Computed values

Al on Al(100) at −2% strain, at 300 K and 10 ML/s by VASP (PBE) → terrace diffusion barrier 0.418 eV, total barrier for downward step crossing 0.279 eV, log₁₀ of the island number density in cm⁻² 12.93, exposed seed fraction at a nominal coverage of 1 ML 3.39 %, fraction of atoms that exchange places with seed atoms 0.0 %
homoepitaxial growth of Cu on Cu(100) at 400 K with a flux of 2 ML s⁻¹ by VASP (PBE) → terrace diffusion barrier 0.547 eV, log₁₀ of the island number density in cm⁻² 12.61, exposed seed fraction at a nominal coverage of 1 ML 27.0 %, fraction of atoms that exchange places with seed atoms 0.0 %